r2SCAN+rVV10 run on CuPt-ordered InGaAs2 in R3m finished: electron mass (in the ab plane) = 0.028 m_e, electron mass (along c) = 0.050 m_e
r2SCAN+rVV10 run on PCl₃ in Pnma finished: electron mass (along a) = 2.0 m_e, electron mass (along b) = 2.4 m_e, electron mass (along c) = 4.0 m_e
r2SCAN+U run on V₂MgBa₂Si₄O₁₄ in P1 finished: electron mass (along [1−10]) = 13 m_e
r2SCAN+U run on MnLiNaCl₆ in P312 finished: electron mass (in the ab plane) = 6.4 m_e, electron mass (along c) = 2.6 m_e
r2SCAN+U run on V₂MnBaLi₂O₈ in P3̄ finished: electron mass (in the ab plane) = 7.7 m_e, electron mass (along c) = 18 m_e
r2SCAN meta-GGA run on Sr₂Rb₂TeO₆ in C2/m finished: electron mass (at 15° from [101]) = 0.46 m_e, electron mass (along b) = 0.50 m_e, electron mass (at 9° from [10−1]) = 0.56 m_e
r2SCAN+rVV10 run on NbOF3 in P-1 finished: electron mass (at 2° from c) = 1.5 m_e, electron mass (at 14° from b) = 13 m_e
r2SCAN meta-GGA run on PtRb₄Si₂O₇ in P1̄ finished: electron mass (at 9° from [011]) = 1.2 m_e, electron mass (at 10° from the normal to the bc plane) = 6.0 m_e
r2SCAN+rVV10 run on C₁₁H₉NO₂Se in P1̄ finished: electron mass (at 21° from [1−10]) = 6.2 m_e, electron mass (at 16° from [1−11]) = 7.7 m_e, electron mass (at 6° from [110]) = 14 m_e
r2SCAN+rVV10 run on CsYSnBr6 in P312 finished: electron mass (in the ab plane) = 1.7 m_e, electron mass (along c) = 3.8 m_e
r2SCAN+rVV10 run on C₇H₅Cl₂NS in P2₁/c finished: electron mass (at 2° from the normal to the bc plane) = 4.1 m_e, electron mass (along b) = 5.5 m_e, electron mass (at 2° from c) = 8.9 m_e
r2SCAN meta-GGA run on CeBaCs₂O₄ in P2/m finished: electron mass (along b) = 17 m_e
r2SCAN+U run on TiInF₅ in Immm finished: electron mass (along a) = 1.8 m_e, electron mass (along b) = 37 m_e
r2SCAN meta-GGA run on PbGeP₂O₈ in C2/c finished: electron mass (at 10° from a) = 0.50 m_e, electron mass (along b) = 0.51 m_e, electron mass (at 10° from the normal to the ab plane) = 0.79 m_e
r2SCAN+rVV10 run on C₂₂H₃₂N₂O₅ in P1 finished: electron mass (along a) = 1.2 m_e, electron mass (at 3° from the normal to the ac plane) = 14 m_e
r2SCAN+rVV10 run on C₆H₂O₂Cl₄·3H₂O in P1̄ finished: electron mass (at 3° from b) = 0.47 m_e, electron mass (at 5° from the normal to the ab plane) = 2.6 m_e, electron mass (at 5° from a) = 8.7 m_e